Calculated properties

crystal & space group & case & method & remark & result & measured \\
\hline
BaLaAuTeSe2 & Cmcm & Mg on La's site, in the growth that favours it most & r2SCAN+rVV10 with HSE06 band edges & - & formation energy with the Fermi level at midgap 0.49 eV & - \\
type-I clathrate Si & Pm-3n & - & r2SCAN & - & vibrational free energy at 50 K 61 meV per atom; vibrational free energy at 100 K 60 meV per atom; vibrational free energy at 200 K 51 meV per atom; vibrational free energy at 298 K 35 meV per atom; vibrational free energy at 600 K -51 meV per atom; vibrational free energy at 1000 K -222 meV per atom & - \\
tetragonal Ga$_5$MnZr & P4/mmm & substitutional Pb impurity at the Ga site (12-fold site), 1 out of 20 & HSE06 & doubtful & net spin magnetization integrated over the cell 11.1 μ_B & - \\
triclinic Zr$_3$Lu$_4$O$_{12}$ & P1 & substitutional Hf impurity at the Lu site, Wyckoff position 1a (0, 0, 0) & HSE06 & - & (+/-) CTL above the VBM 5.18 eV; (+/-) CTL below the CBM 0.77 eV & - \\
rhombohedral NbCuO$_3$ & R-3 & - & PBEsol & - & lowest zone-centre optic mode frequency (negative when imaginary) 73.35 cm-1 & - \\
trigonal HfSeTe & P-3m1 & - & r2SCAN+rVV10 & - & lowest zone-centre optic mode frequency (negative when imaginary) 20.43 cm-1 & - \\
rhombohedral Eu$_2$PBr & R-3m & - & r2SCAN+rVV10 & - & ρλ product along the least favorable axis 173 ×10⁻¹⁶ Ω m²; degree of spin polarization of the current 98 % & - \\
monoclinic Au$_3$AgLa$_4$ & Pm & - & r2SCAN & - & imaginary part of the interband dielectric function at 3 eV 6.2; imaginary part of the interband dielectric function at 5 eV 6.1 & - \\
monoclinic Sc$_2$Se$_3$ & P2$_1$/m & T = 600 K & r2SCAN+rVV10 & - & median velocity of phonons carrying heat along the best-conducting direction 1.7 km s⁻¹; median relaxation time of heat-carrying phonons along the highest-κ direction 4.6 ps & - \\
orthorhombic BiCoSe & Pmn2$_1$ & - & r2SCAN+rVV10 & - & formation enthalpy -0.18 eV/atom & - \\
RbMnMo2O8 & C2/m & - & r2SCAN+U & - & conduction-band density-of-states effective mass 18 m₀; effective conduction band density of states (300 K) 2e+21 cm^-3; ΔE to next CB (same spin) 1.35 eV; hole effective mass 10 m₀; valence band DOS mass 12 m₀; N$_V$ (300 K) 1e+21 cm^-3 & - \\
orthorhombic RhNi$_2$Mo & Pnma & - & r2SCAN & - & ρλ product along the least favorable axis 23.7 ×10⁻¹⁶ Ω m² & - \\
Ba4Ca2FeRuSe12 & C2/m & - & SOGGA & - & magnetic moment 0.20 μ_B/atom & - \\
monoclinic As$_2$S$_3$ & C2 & - & HSE06 & - & computed energy gap 2.01 eV & As2S3 (amorphous): optical gap = 2.32 eV (Tauc plot) \\
w-AlN & - & - & r2SCAN & - & crystallographic density D$_x$ 3.28 g/cm³; ΔE vs. competing phases -1634 meV per atom; cohesive energy (E$_{coh}$) 5.83 eV/atom & density = 3.26 g/cm³ (point group 6mm), cohesive energy = 5.81 eV per atom (wurtzite) \\
Ba3Pb3Ti5SnO18 & Cm & - & r2SCAN & - & magnetic moment 0.00 μ_B/atom & - \\
monoclinic Bi$_5$S$_7$ & C2/m & - & r2SCAN+rVV10 & - & elastic constant C$_{44}$ 9.7 GPa; elastic constant C$_{55}$ 15.6 GPa; elastic constant C$_{66}$ 21.0 GPa; elastic constant C$_{15}$ 1.0 GPa; elastic constant C$_{25}$ -3.2 GPa; elastic constant C$_{35}$ -1.1 GPa & - \\
wollastonite-type CaGeO$_3$ & - & wavelength: 248, thickness: 2000, diameter: 50, bias: 3, gap: HSE06, bands: semilocal & HSE06, with r2SCAN's spin-orbit correction & - & computed bandgap of the photodiode absorber 5.42 eV & - \\
CsGaI4 & I-4 & - & r2SCAN+rVV10 & - & energy above the ground-state hull 0.0 meV per atom; cohesive energy (E$_{coh}$) 2.64 eV/atom; crystallographic density D$_x$ 4.55 g/cm³; ΔH$_f$ (incl. SOC) -1.027 eV/atom & - \\
tetragonal Zr$_4$N$_3$ & I4/mmm & (001)-oriented surface, Zr$_2$N termination above Zr and, on the other side, Zr termination above 2 N & r2SCAN & - & mean surface excess energy per unit area 1.68 J/m²; directionally averaged mean tensile surface stress f 3.8 N/m & - \\
BaAgSn2S4 & Cmcm & - & r2SCAN+rVV10 & - & mean Ag Bader volume 18.8 Å3; mean Ba Bader volume 26.4 Å3; mean Sn Bader volume 20.3 Å3; mean S Bader volume 27.3 Å3 & - \\
Sr2MgAl3 & R-3m & - & r2SCAN & - & elastic shear modulus 34.7 GPa; modulus of elasticity 82.4 GPa; Poisson ratio (ν) 0.19; crystallographic density D$_x$ 3.09 g/cm³; bulk modulus under hydrostatic loading 44.0 GPa; A$_U$ 0.05 & - \\
triclinic C$_{11}$H$_9$Br$_3$Cu$_2$N$_2$O$_2$ & P-1 & - & r2SCAN+rVV10 & - & electron effective mass at 3° from the b axis 5.5 m₀; electron effective mass at 6° from the normal to the bc plane 12 m₀; effective mass of electrons at an angle of 16° to the crystallographic c axis 39 m₀ & - \\
F-43m CdTe(110) on Fm-3m BaS(100), fit 2 & - & - & r2SCAN+rVV10 with HSE06 band edges & - & valence band offset E$_v$(film) − E$_v$(substrate) 0.858 eV; conduction band offset E$_c$(film) − E$_c$(substrate) -0.916 eV & - \\